According to r²SCAN, Fe2RhPd (P4/mmm) has an abs(C_Q) for Pd of 10.9 MHz and a max. NQR freq. (Pd) of 3.27 MHz.

At the r2SCAN+rVV10 level, LiTlZnBr4 (P21/m, No. 11) shows a V_zz(Li) of -0.072 ×10²¹ V/m², a Li quadrupolar asymmetry parameter η_Q of 0.39, an abs(C_Q) for Li of 0.070 MHz, a max. NQR freq. (Li) of 0.036 MHz, a V_zz(Tl) of -6.14 ×10²¹ V/m² and a Tl quadrupolar asymmetry parameter η_Q of 0.05.